{"compound": "MgVRh2", "space_group": "Fm-3m", "method": "LAK", "density of states within about 0.2 eV of the Fermi level [states/eV per atom]": 0.851, "mean Fermi velocity [10⁵ m/s]": 1.805, "spin polarisation near the Fermi level [%]": 92.09, "largest spin moment on one atom [μB]": 0.766}
{"compound": "HfMoN2", "space_group": "P-6m2", "system": "V_N^{×} (next to 3 Hf and 3 Mo), 32-atom host supercell, chemical potentials taken from the elemental phases", "method": "PET-OMat-S (machine-learned potential)", "defect formation energy [eV]": 1.59}
{"compound": "CaPdVO5", "space_group": "P-1", "method": "r2SCAN", "field gradient Vzz (Ca) [×10²¹ V/m²]": 2.18, "field gradient's asymmetry (Ca)": 1, "quadrupole coupling size (Ca) [MHz]": 2.15, "highest NQR line (Ca) [MHz]": 0.412, "field gradient Vzz (V) [×10²¹ V/m²]": -3.03, "field gradient's asymmetry (V)": 0.99}
{"compound": "CrIn4", "space_group": "Im-3m", "method": "LDA", "lowest optical phonon at the zone centre (negative if imaginary) [cm⁻¹]": 39.92}
{"compound": "Ti5Rh", "space_group": "P4/mmm", "method": "PBEsol", "resistivity times mean free path, ρλ (in the basal plane) [10⁻¹⁶ Ω m²]": 6.097, "resistivity times mean free path, ρλ (along c) [10⁻¹⁶ Ω m²]": 24.13, "Poisson's ratio (Hill average)": 0.312, "longitudinal speed of sound in a polycrystal [km/s]": 5.998, "transverse speed of sound in a polycrystal [km/s]": 3.136, "elastic Debye temperature [K]": 416.0}
{"compound": "NbMoCN", "space_group": "P-6m2", "method": "PET-OMat-S (machine-learned potential)", "energy of formation [eV/atom]": -0.39}
{"compound": "SmMgTl", "space_group": "P-62m", "system": "holes", "method": "HSE06", "Seebeck coefficient at 300 K (doping 1e+18 per cm³) [μV/K]": -13, "Seebeck coefficient at 300 K (doping 1e+19 per cm³) [μV/K]": -13, "Seebeck coefficient at 300 K (doping 1e+20 per cm³) [μV/K]": -13, "Seebeck coefficient at 300 K (doping 1e+21 per cm³) [μV/K]": 29}
{"compound": "Ta8Nb3", "space_group": "C2/m", "method": "r2SCAN", "mean Bader charge (Ta) [e]": -0.04, "mean Bader charge (Nb) [e]": 0.11}
{"compound": "Nb2CuC", "space_group": "P63/mmc", "method": "r2SCAN", "volume [Å³/atom]": 14.0}
{"compound": "Ba5Sb8S17", "space_group": "C2/c", "method": "r²SCAN+rVV10", "electron density of states mass [m_e]": 2.7, "effective density of conduction states at 300 K [per cm³]": 1.1e+20, "distance to the next conduction band [eV]": 0.00, "hole mass [m_e]": 2.4, "hole density of states mass [m_e]": 3.5, "effective density of valence states at 300 K [per cm³]": 1.6e+20}
{"compound": "CaCuSiGe2", "space_group": "I4mm", "method": "PET-OMat-S (machine-learned potential)", "lowest optical phonon at the zone centre (negative if imaginary) [cm⁻¹]": 105.3}
{"compound": "Rb2Zn5Sb4", "space_group": "Cmcm", "method": "r²SCAN+rVV10", "interband ε2 (0.5 eV)": 0.46, "interband ε2 (0.75 eV)": 0.77, "interband ε2 (1 eV)": 2.4, "interband ε2 (1.25 eV)": 6.2, "interband ε2 (1.5 eV)": 12, "interband ε2 (2 eV)": 14}
{"compound": "Sr2HfO4", "space_group": "P42/ncm", "method": "HSE06, with r²SCAN's spin-orbit correction", "calculated band gap in the photodiode [eV]": 5.41}
{"compound": "Sc6TaO12", "space_group": "R-3", "method": "r2SCAN", "electrons per atom (filled shells, Sc 3d)": 1.2, "band centre from the Fermi level (filled shells, Sc 3d) [eV]": -2.33, "electrons per atom (filled shells, Ta 5d)": 2.3, "band centre from the Fermi level (filled shells, Ta 5d) [eV]": -3.58, "electrons per atom (filled shells, O 2p)": 4.9, "band centre from the Fermi level (filled shells, O 2p) [eV]": -1.88}
{"compound": "AsTe2", "space_group": "P-3m1", "method": "r²SCAN+rVV10", "exfoliation energy [meV/Å²]": 22.3, "exfoliation energy [meV/atom]": 113, "exfoliation energy without relaxing the layer [meV/Å²]": 50.4, "layer states at Fermi level [per eV per atom]": 0.52, "layer work function [eV]": 5.04}
{"compound": "Na2AgCdBr6", "space_group": "P1", "method": "r²SCAN+rVV10", "nearest neighbours (Ag–Br) [Å]": 2.62, "nearest neighbours (Cd–Br) [Å]": 2.62, "nearest neighbours (Na–Br) [Å]": 2.83}
{"compound": "silver (001) in contact with niobium pentoxide (110)", "method": "r²SCAN+rVV10 with HSE06 band edges", "electron barrier [eV]": 1.11}
{"compound": "ordered Mg0.5Cd0.5Se", "space_group": "Amm2", "system": "+1% biaxial strain parallel to (100)", "method": "HSE06", "volume [Å³/atom]": 29.6}
{"compound": "Ac3MgAlS7", "space_group": "P63", "method": "r2SCAN", "quadrupole coupling size (Al) [MHz]": 1.90, "highest NQR line (Al) [MHz]": 0.569, "field gradient Vzz (Ac) [×10²¹ V/m²]": 25.8, "field gradient's asymmetry (Ac)": 0.61}
{"compound": "ZnGaAlTe3Se", "space_group": "P1", "method": "r²SCAN+rVV10", "mean Bader charge (Zn) [e]": 0.64, "mean Bader charge (Ga) [e]": 0.79, "mean Bader charge (Al) [e]": 2.05, "mean Bader charge (Te) [e]": -0.81, "mean Bader charge (Se) [e]": -1.04}
{"compound": "SnNb2O6", "space_group": "C2/c", "system": "interstitial H", "method": "r²SCAN with HSE06 band edges", "unpaired electrons (charge +1)": 0.00, "unpaired electrons (charge 0)": 1, "unpaired electrons (charge -1)": 0.00}
{"compound": "Mg2Zr3In3", "space_group": "C222", "method": "r2SCAN", "mean distance from In to its 12 nearest neighbours [Å]": 3.183}
{"compound": "ScPtZn", "space_group": "Cmcm", "system": "dilute Mn impurity", "method": "r2SCAN", "remark": "it replaces Sc", "heat of solution at saturation [eV]": 0.02, "change of volume [Å³ per solute atom]": -4.2, "solute moment [μB]": 4.2}
{"compound": "Mg2Cr3VS8", "space_group": "R-3m", "system": "absolute temperature 300 K", "method": "r2SCAN", "median free path (heat carriers) [nm]": 67, "median speed (heat carriers) [km/s]": 3.6, "median lifetime (heat carriers) [ps]": 17}
{"compound": "Ca3BiO6", "space_group": "R-3", "method": "r2SCAN", "elastic constant (C15) [GPa]": -9.7}
{"compound": "rhenium diboride (ReB2)", "space_group": "R-3m", "system": "-0.8% biaxial strain parallel to (10-10)", "method": "r2SCAN", "density of states within about 0.2 eV of the Fermi level [states/eV per atom]": 0.260, "energy relative to the unstrained cell [meV/atom]": 2.662, "mean in-plane stress, positive in tension [GPa]": -6.072}
{"compound": "MgZrN2", "space_group": "R-3m", "system": "interstitial Mg", "method": "HSE06", "remark": "further charges may be stable", "transition level above valence band (+2/+1) [eV]": 2.03, "transition level below conduction band (+2/+1) [eV]": 0.01, "transition level above valence band (+1/0) [eV]": 2.04, "transition level below conduction band (+1/0) [eV]": 0.00}
{"compound": "Ba2CaReO6", "space_group": "P-1", "system": "(100) surface, ending in half a plane of Ca over BaO2", "method": "r2SCAN", "work function [eV]": 1.91}
{"compound": "LaAlTe2", "space_group": "Pm", "system": "conduction-band electrons", "method": "HSE06 with spin–orbit coupling", "highest power factor over relaxation time (300 K) [×10¹⁰ W/(m K² s)]": 10, "highest power factor over relaxation time (600 K) [×10¹⁰ W/(m K² s)]": 36, "highest power factor over relaxation time (900 K) [×10¹⁰ W/(m K² s)]": 66}
{"compound": "ZnRuO4", "space_group": "P2/c", "method": "r2SCAN", "quadrupole coupling size (Ru) [MHz]": 108, "highest NQR line (Ru) [MHz]": 32.4}
{"compound": "HfNbMn", "space_group": "I4mm", "method": "r2SCAN", "mean Bader charge (Hf) [e]": 0.89, "mean Bader charge (Nb) [e]": 0.06, "mean Bader charge (Mn) [e]": -0.95}
{"compound": "MoTc6Ge", "space_group": "P-6m2", "method": "r2SCAN", "shear modulus [GPa]": 71, "Young's modulus [GPa]": 198}